Computed values

A 2D slab of GaSe in P-6m2, #187 (4 monolayers) was studied in PBE+D3(BJ), where its cleavage energy Ecl equals 0.3 J m⁻².